Computed values

With r2SCAN+rVV10, we obtain for CaFe₃ZnAl (P2/m, No. 10) a cell volume (Z = 1) of 96.12 Å³. Calculations on TiIrRhSn (I-4m2, No. 119) with optB86b-vdW yield a cell volume of 125.4 Å³ and a number of atoms in the cell of 8.